Q: What does hybrid DFT (HSE06) give for NbWRuNi (space group P-1)?
A: The volume of the unit cell (Z = 1) is 56.71 Å³.

Task: estimate the SCAN+rVV10 result for YAuO₂ (space group R3̄m, No. 166).
Answer: unit cell volume (hexagonal axes) 195.6 Å³, number of atoms in the cell 12 and volume per atom 16.30 Å³

Task: estimate the vdW-DF-cx result for Mg₂HgZnSe₄ (space group P4mm, No. 99) (remark: doubtful: it relaxed to a cell whose proportions differ from the given one's by over 8%).
Answer: volume of the conventional unit cell 167.8 Å³ and number of atoms in the cell 8

Task: estimate the r2SCAN+rVV10 result for Ba₂BiI (space group R3̄m, No. 166).
Answer: conventional cell volume (hexagonal axes) 553.0 Å³ and number of formula units Z 3